DFT-PBE run on Mn2Rh2N (I4/mmm) finished: unit-cell volume (Z = 2) = 118.9 Å³, volume per atom = 11.89 Å³
r2SCAN+rVV10 run on BrSe2 (C2/m) finished: unit-cell volume (Z = 4) = 333.5 Å³
DFT-r2SCAN run on zirconium niobium gold carbide (Zr2Nb4Au3C3) (C2/c) finished: unit cell volume = 746.9 Å³, number of formula units Z = 4
BEEF-vdW run on STeZn2 (R3m) finished: unit cell volume (hexagonal axes, 24 atoms) = 606.0 Å³
DFT-r2SCAN run on GaMg2N4Sb (Pmn21) finished: unit cell volume (16 atoms) = 205.3 Å³
DFT-PBE run on Zn2P2S6 (C2/m) finished: volume of the unit cell (20 atoms) = 469.2 Å³
DFT-PBE run on hafnium titanium nitride (HfTi2N3) (C2/c) finished: conventional cell volume (Z = 4) = 249.1 Å³, volume per atom = 10.38 Å³
MACE-MPA-0 (machine-learned potential) run on titanium vanadium tantalum germanide (Ti2VTa3Ge3) (Amm2) finished: unit-cell volume (Z = 2) = 285.2 Å³